Simulation summary

We ran r²SCAN on tetragonal ZrPbO3 [P4mm] and found that its unit-cell volume (Z = 1) is 72.86 Å³.
When tetragonal ZrSe2 [P4_2/nmc] is calculated with GFN1-xTB (tight binding), the unit-cell volume is 143.1 Å³, the number of atoms in the cell is 6 and the volume per atom is 23.84 Å³.
When TiSn3O8 [C222] is calculated with GGA-PBE, the unit-cell volume (Z = 2) is 326.6 Å³.
We ran GGA-PBEsol on TiSi2-type TiGe2 and found that its unit-cell volume (24 atoms) is 371.8 Å³ and its volume per atom is 15.49 Å³.